DFT results

Within r2SCAN+rVV10, monoclinic aluminium triiodide in P2₁/c, #14 is found to have a unit-cell volume of 655.2 Å³ and a number of formula units Z of 4.
cubic Zr₄Cu₃AuIn₄ in P4̄3m, #215 was studied in r2SCAN, where its unit-cell volume equals 247.4 Å³, its number of atoms in the cell equals 12 and its volume per atom equals 20.62 Å³.
Within rSCAN, tetragonal Hf₂ZrRh in P4/mmm, #123 is found to have a unit-cell volume (4 atoms) of 78.47 Å³.
trigonal ZrNbCN in P3m1, #156 was studied in PBE, where its unit-cell volume equals 46.97 Å³ and its number of atoms in the cell equals 4.
Within r2SCAN+rVV10, trigonal HgGaSBr in P3m1, #156 is found to have a unit-cell volume (Z = 1) of 106.4 Å³.
Within LDA, monoclinic Cu₂CdSiS₂Te₂ in C2, #5 is found to have a unit-cell volume (16 atoms) of 356.3 Å³ and a volume per atom of 22.27 Å³.
rhombohedral Y₂ZnPt₃ in R3̄m, #166 was studied in HISS, where its unit-cell volume (hexagonal axes, Z = 3) equals 330.0 Å³ and its volume per atom equals 18.33 Å³.
monoclinic ZnNi₂O₃(O₂) in C2/m, #12 was studied in r2SCAN, where its unit-cell volume equals 339.5 Å³, its number of formula units Z equals 4 and its volume per atom equals 10.61 Å³.
Within r2SCAN, rhombohedral indium mononitride in R3m, #160 is found to have a unit-cell volume (hexagonal axes, Z = 15) of 469.7 Å³.
Within PET-OMat-S+D3(BJ) (machine-learned potential), tetragonal MgCdGe₂P₄ in I4̄, #82 is found to have a unit-cell volume of 351.4 Å³ and a number of formula units Z of 2.
Within PET-MAD-S 1.6 (machine-learned potential), tetragonal AuZn in P4/nmm, #129 is found to have a unit-cell volume (Z = 2) of 65.36 Å³.
orthorhombic Cu₂HgGeTe₂S₂ in Fmm2, #42 was studied in r2SCAN, where its unit-cell volume (Z = 4) equals 773.8 Å³ and its volume per atom equals 24.18 Å³.